First-principles data

1. hexagonal LuNi2Sb (space group P6_3/mmc): PBEsol+DMFT electronic specific heat coefficient 11.384 mJ/(mol K²)
2. tetragonal Au3NbTe4 (space group P-42m): PBEsol+DMFT electronic specific heat coefficient 2.320 mJ/(mol K²)
3. YCoAl5 (space group P4/mmm), +3% uniaxial strain along [100]: PBEsol+DMFT electronic specific heat coefficient 4.879 mJ/(mol K²)
4. orthorhombic CoGe(1 0 0) slab (space group Pnma), 13.4 Å thick: PBEsol+DMFT electronic specific heat coefficient 15.782 mJ/(mol K²)
5. MgNi6Ga (space group P4/mmm): PBEsol+DMFT electronic specific heat coefficient 60.120 mJ/(mol K²)
6. Rh (space group Fm-3m), +2% uniaxial strain along [110]: PBEsol+DMFT electronic specific heat coefficient 3.790 mJ/(mol K²) [lab value: unstrained Rh (Fm-3m): Sommerfeld coefficient = 4.9 mJ/(mol K²) (from 1.2 to 2.0 K data)]
7. monoclinic LaRuPbSi (space group P2_1/m), under uniaxial strain of +2% in the [010] direction: PBEsol+DMFT electronic specific heat coefficient 3.764 mJ/(mol K²)
8. monoclinic La2Ni3Si2(0 0 1) slab (space group C2/m), 5.9 Å thick: PBEsol+DMFT electronic specific heat coefficient 11.571 mJ/(mol K²)
9. tetragonal Zn3CoN (space group P4/mmm): PBEsol+DMFT electronic specific heat coefficient 8.710 mJ/(mol K²)
10. TaNb (space group P4/mmm): PBEsol+DMFT electronic specific heat coefficient 6.976 mJ/(mol K²) [lab value: Nb0.5Ta0.5 (alloy, Im-3m): Sommerfeld coefficient = 6.3 mJ/(mol K²)]
11. monoclinic YZrFe2CGe2 (space group Cm): PBEsol+DMFT electronic specific heat coefficient 11.074 mJ/(mol K²)
12. cubic Laves phase TaCr2: PBEsol+DMFT electronic specific heat coefficient 8.862 mJ/(mol K²)
13. Mo2ReS3Se3 (space group Cm): PBEsol+DMFT electronic specific heat coefficient 9.918 mJ/(mol K²)
14. LaFeSi2 (space group Cmcm): PBEsol+DMFT electronic specific heat coefficient 6.908 mJ/(mol K²)
15. monoclinic VSnSe4 (space group C2/m), keeping the VPtSe4 lattice: PBEsol+DMFT electronic specific heat coefficient 15.570 mJ/(mol K²)
16. WPd2Au2 (space group Cm): PBEsol+DMFT electronic specific heat coefficient 5.205 mJ/(mol K²)
17. hexagonal MoNiAs (space group P-62m): PBEsol+DMFT electronic specific heat coefficient 8.283 mJ/(mol K²)
18. Nb2VS6 (space group P-31m): PBEsol+DMFT electronic specific heat coefficient 40.032 mJ/(mol K²)
19. L21 VCo2Al: PBEsol+DMFT electronic specific heat coefficient 39.024 mJ/(mol K²)
20. Sr2RhFeSn2 (space group P-4m2): PBEsol+DMFT (remark: not the ground state) electronic specific heat coefficient 36.324 mJ/(mol K²)
21. RhCo4NiGa2 (space group R-3m): PBEsol+DMFT electronic specific heat coefficient 161.04 mJ/(mol K²)
22. hexagonal Mg3Y3RhAgZn (space group P-6): PBEsol+DMFT electronic specific heat coefficient 18.117 mJ/(mol K²)
23. hexagonal Zr2Co3Al(10-10) slab (space group P6_3/mmc), 4.4 Å thick: PBEsol+DMFT electronic specific heat coefficient 32.496 mJ/(mol K²)
24. tetragonal YFe2GeSi (space group I4mm): PBEsol+DMFT electronic specific heat coefficient 17.015 mJ/(mol K²)